DFT results

When Lu2Y5N6F2 (R-3m) (face: (1 0 13)) is calculated with r2SCAN+rVV10, the area-averaged γ of the equilibrium crystal shape (ECS) is 0.67 J/m², the percentage area of the main crystallographic form in the equilibrium habit is 67 %, the flatness of the equilibrium crystal habit is 4.5, the elongation of the Wulff shape is 1, the sphericity of the Wulff shape is 0.61 and the energy of formation of a 5 nm nanocrystal is -2.337 eV per atom.
We ran r2SCAN meta-GGA on Rh2Ir7HgSn8Bi2 (R-3m) and found that its area-averaged γ of the equilibrium crystal shape (ECS) is 0.66 J/m², its percentage area of the main crystallographic form in the equilibrium habit is 60 %, its flatness of the equilibrium crystal habit is 2.91, its elongation of the Wulff shape is 1, its sphericity of the Wulff shape is 0.73 and its energy of formation of a 5 nm nanocrystal is -0.083 eV per atom.